Calculated properties

formula; space group; method; energy separation between the CBM and the opposite-spin conduction band edge [eV]; interband spacing to the next-higher band at the electron band edge [eV]; closest approach in energy of the top valence band to the next lower band around the VBM [eV]; mh* along the lightest direction [m_0]; maximum eigenvalue of the hole effective-mass tensor [m_0]; depth of the highest opposite-spin valence state below the valence band maximum [eV]
dicalcium diarsenate; Imma; a calculation of effective masses (r²SCAN on HSE06's structure, without spin-orbit coupling); 0.00; 3.44; 0.16; 1.41; 5.69; 0.00